Ba3Sb2O6 (C2/m) / r²SCAN / distance to the next valence band: 1.34 eV
vaterite CaCO3 (Ama2 model) / r²SCAN / distance to the next valence band: 0.20 eV